Calculated properties

At the r2SCAN+U with independent particles and r2SCAN+U's gap level, monoclinic FeO6Sr2Y [No. 14] shows a spread in the absorption edge across light polarizations of 0.02 eV, an ion-clamped dielectric constant within the independent-particle approximation (IPA) of 6.91, an optical absorption coefficient α at 589 nm of 21.92 per μm and a theoretical maximum solar cell efficiency for a film 50 nm thick of 17.7 %.